First-principles data

| crystal | symmetry | method | result |
|---|---|---|---|
| barium magnesium oxide (Ba$_{2}$MgO$_{3}$) | #15 | r²SCAN | cell volume 849.0 Å³; number of formula units Z 8 |
| LiCdPTe$_{4}$ | #82 | BEEF-vdW | conventional cell volume 494.3 Å³; number of atoms in the cell 14 |
| copper rhenium chloride (Cu$_{2}$ReCl$_{6}$) | #148 | r2SCAN+rVV10 | volume of the unit cell (hexagonal axes) 570.2 Å³; number of atoms in the cell 27; volume per atom 21.12 Å³ |
| calcium palladium silicide (Ca$_{2}$Pd$_{3}$Si) | #166 | optB88-vdW | volume of the unit cell (hexagonal axes) 333.3 Å³; number of formula units Z 3; volume per atom 18.51 Å³ |
| SrAg2Si2 | I4/mmm | PET-OMAD-S (machine-learned potential) | conventional cell volume (Z = 2) 195.3 Å³ |
| GeSi$_{5}$C$_{2}$ | #156 | PET-OMAD-S (machine-learned potential) | unit-cell volume 118.5 Å³; number of formula units Z 1 |
| delafossite CuTaN2 | R-3m | GGA-PBE | conventional cell volume (hexagonal axes) 151.7 Å³; number of atoms in the cell 12; volume per atom 12.64 Å³ |
| Tm-Co-Ga compound Tm$_{2}$Co$_{3}$Ga$_{9}$ | #63 | r²SCAN | volume of the unit cell (56 atoms) 845.0 Å³ |
| tetragonal silicon disulfide | - | GGA-PBEsol | unit cell volume (Z = 4) 259.8 Å³; volume per atom 21.65 Å³ |
| Ca3Ga2Ge2 | Immm | GGA-PBEsol | volume of the unit cell 327.7 Å³; number of atoms in the cell 14; volume per atom 23.41 Å³ |
| Na-V-Pt compound Na$_{3}$VPt$_{4}$ | #217 | GGA-PBE | unit cell volume (16 atoms) 281.1 Å³ |
| Sn$_{2}$S$_{3}$Se | #2 | r2SCAN+D3(BJ) | cell volume 290.1 Å³; number of formula units Z 2 |
| lanthanum titanium arsenide (LaTiAs$_{2}$) | #11 | r2SCAN+rVV10 | cell volume V (Z = 2) 195.3 Å³ |
| Te$_{2}$SeO$_{7}$ | #31 | HSEsol | volume of the conventional unit cell 307.4 Å³; number of atoms in the cell 20; volume per atom 15.37 Å³ |
| hexagonal zinc(II) selenide | - | GGA-PBEsol | cell volume 89.30 Å³; number of formula units Z 2 |
| calcium selenite | #14 | r2SCAN+rVV10 | volume of the unit cell 324.2 Å³; number of formula units Z 4 |
| BeCd$_{7}$SnSi$_{7}$As$_{12}$P$_{4}$ | #1 | B3LYP | unit-cell volume (32 atoms) 770.6 Å³ |
| Mn-Co-Pd-Ni compound MnCoPd$_{3}$Ni$_{3}$ | #115 | r²SCAN | unit-cell volume 102.5 Å³; number of atoms in the cell 8 |
| TlIn4I5 | R-3m | r2SCAN+rVV10 | cell volume V (hexagonal axes, Z = 3) 1229 Å³ |
| CaEu2Te3 | P6322 | r²SCAN | conventional cell volume 421.1 Å³; number of atoms in the cell 12; volume per atom 35.09 Å³ |
| Sc$_{2}$BiSbSe$_{6}$ | #8 | HSE06+D3 | unit cell volume (20 atoms) 520.9 Å³; volume per atom 26.04 Å³ |
| Ti2SiGe | Cmmm | GGA-PBEsol | cell volume (8 atoms) 118.6 Å³ |
| Ga$_{5}$N$_{2}$As$_{3}$ | #160 | optB88-vdW | cell volume (hexagonal axes) 576.0 Å³; number of atoms in the cell 30 |
| CsLiSiTe$_{3}$ | #20 | r2SCAN+rVV10 | unit cell volume (24 atoms) 846.2 Å³ |
| zinc bismuth iodide (ZnBiI) | #63 | LDA | unit cell volume 402.0 Å³; number of atoms in the cell 12; volume per atom 33.50 Å³ |
| Sn3PbO8 | Pm | GGA-PBEsol | unit cell volume (Z = 1) 145.8 Å³ |
| LuMnGa | Pnma | r²SCAN | unit-cell volume (Z = 4) 231.5 Å³; volume per atom 19.29 Å³ |
| Na$_{2}$Be$_{2}$AsP | #51 | r²SCAN | cell volume 214.3 Å³; number of atoms in the cell 12 |
| ordered Sn$_{0.3}$Si$_{0.7}$ | #119 | r2SCAN+rVV10 | conventional cell volume 476.5 Å³; number of atoms in the cell 20; volume per atom 23.83 Å³ |
| Ti-Nb-Pd compound TiNbPd$_{8}$ | #38 | r²SCAN | volume of the unit cell 301.0 Å³; number of formula units Z 2; volume per atom 15.05 Å³ |
| AgCuCdSiS4 | I-4 | r²SCAN | unit cell volume 329.1 Å³; number of atoms in the cell 16; volume per atom 20.57 Å³ |
| potassium tantalum niobium oxide (K$_{2}$TaNbO$_{6}$) | #123 | r²SCAN | cell volume V (10 atoms) 127.6 Å³; volume per atom 12.76 Å³ |